Simulation summary

HSE12 gives a zinc dopant on a silver site (Zn<sub>Ag</sub>) in tetragonal Ga<sub>4</sub>CuAg in P4/mmm, tetragonal (substituted fraction x = 1/4) a density of states within about 0.4 eV of the Fermi level of 0.237 states/eV per atom.

r2SCAN+rVV10 predicts that monoclinic Re<sub>3</sub>RbBr<sub>10</sub> in C2/m, monoclinic has an energy above hull of 18 meV/atom, a cohesive energy of 3.50 eV/atom, a density of 5.89 g/cm³ and a formation energy with spin-orbit coupling of -0.652 eV/atom.

r²SCAN gives TiTa2InB4 in Pmmm an energy of formation of -0.6 eV per atom.

r²SCAN predicts that monoclinic cesium dihydrogen phosphite in P2<sub>1</sub>/c, monoclinic has a rms displacement along one axis at 298 K (Cs) of 0.172 Å, a rms displacement along one axis at 298 K (H) of 0.230 Å, a rms displacement along one axis at 298 K (P) of 0.160 Å and a rms displacement along one axis at 298 K (O) of 0.196 Å.

r²SCAN gives tetragonal Bi<sub>2</sub>NdO<sub>4</sub>Br in P4/mmm, tetragonal an elastic constant (C11) of 164 GPa, an elastic constant (C12) of 82.1 GPa, an elastic constant (C13) of 31.1 GPa, an elastic constant (C33) of 79.9 GPa, an elastic constant (C44) of 22.2 GPa and an elastic constant (C66) of 77.5 GPa.

r2SCAN+U+rVV10 gives rhombohedral Mn<sub>2</sub>AgNaBr<sub>6</sub> in R3, rhombohedral a nearest neighbours (Mn–Br) of 2.65 Å, a nearest neighbours (Ag–Br) of 2.75 Å and a nearest neighbours (Na–Br) of 2.83 Å.

r²SCAN predicts that monoclinic Ga<sub>2</sub>AuPd in P2<sub>1</sub>/m, monoclinic has a field gradient Vzz (Pd) of -1.92 ×10²¹ V/m², a quadrupole coupling size (Pd) of 30.7 MHz and a highest NQR line (Pd) of 8.95 MHz.

HSE06 gives monoclinic AgMn<sub>6</sub>P<sub>7</sub>O<sub>24</sub> in P2<sub>1</sub>/m, monoclinic a sizes of the largest moments within atomic spheres (Mn) of 4.28 μB.

r2SCAN shifted to the HSE06 gap predicts that Fr2CuH3 in C2/c has a computed onset above band gap of 0.36 eV, an onset of direct absorption at 10 per μm of 3.33 eV, a direct absorption at 589 nm of 0.00 per μm and an efficiency of an ideal solar cell 0.5 μm thick by direct absorption of 9.5 %.

r²SCAN predicts that Si62BP in P-43m (no spin) has a computed band gap of 0.7 eV.

r²SCAN gives triclinic Al<sub>10</sub>NiMgTl<sub>2</sub>F<sub>36</sub> in P-1, triclinic a density of 3.94 g/cm³.

r2SCAN with hybrid band edges gives the a-Ba<sub>0.8</sub>Ga<sub>0.2</sub>O<sub>0.94</sub>N<sub>0.1</sub>/4H-SiC insulator-semiconductor interface (remark: a learned potential made the glass) a hole barrier of 0.433 eV.

r²SCAN gives Zr12In3Sb in Pmmm a plasma frequency of 2.75 eV, a rms Fermi velocity of 2.62 ×10⁵ m/s, a resistivity times mean free path of 18.4 ×10⁻¹⁶ Ω m², a lowest plasma frequency of 2.41 eV, a highest plasma frequency of 2.94 eV and a resistivity times mean free path along best axis of 16.1 ×10⁻¹⁶ Ω m².

r2SCAN+U predicts that MnTi2O5 in C2/c (at 300 K) has a lattice thermal conductivity of 5.7 W/(m K), an isotopically pure lattice thermal conductivity of 5.7 W/(m K), a lattice thermal conductivity in 100 nm grains of 4.2 W/(m K), a lattice thermal diffusivity of 2.0 mm²/s, an isochoric heat capacity of 2.86 MJ/(m³ K) and a heat capacity weighted anharmonic linewidth percent of frequency of 3.1.

HSE06 predicts that Na4PuO4 in C2/m has a computed band gap of 2.6 eV.

r²SCAN gives the (01-12) facet of rhombohedral TlBe<sub>2</sub>BO<sub>3</sub>F<sub>2</sub> in R32, rhombohedral (top layer F, then Be) an outer atoms move out from slab middle (F) of -0.32 Å.